First-principles data

Ba₂IrPtZn₆(110) surface (space group Fm3̄m), top layer a half layer of Zn, then Ba₂IrPtZn₂ by DFT (r2SCAN) → γ_surf 0.99 J m⁻²
O₈Se₂SrU (space group P1̄), v(O)[0] (site 3 of 8), 24-atom cell, from the pure elements by SevenNet-0 (machine-learned potential) → formation energy 2.44 eV
FeGaO₆Pt (space group P3̄1c) by r²SCAN+U → ΔEf -1.18 eV/atom
Ag₃Al₄Ir₆Rh₃ (space group Cm), at 2 GPa by DFT (r2SCAN) → longest Al bond length in the first coordination shell 3.141 Å, volumetric strain -0.912 %
AgCuHgSe₄Si (space group I4̄), Hᵢ, in the growth that favours it most by r²SCAN with HSE06 band edges → defect formation energy E^f for a mid-gap Fermi level 1.21 eV
C in place of P at the interface of TiN(001) on InP(001), 1.43×10¹⁴ per cm² by DFT (r2SCAN) (remark: the reference site may not be converged; an idealized interface; this method failed its lab check on Si and Ge) → ΔE_seg (InP bulk → interface) -0.78 eV
Ga3Al5N8 (space group Pm), Pm order with 58% unlike pairs by SevenNet-0+D3(BJ) (machine-learned potential) → ΔEf -1.20 eV/atom
Bi4AsO4Te (space group Cmmm), (201) surface by DFT (r2SCAN) (remark: perhaps lowered by a distortion) → γ_surf 0.29 J m⁻²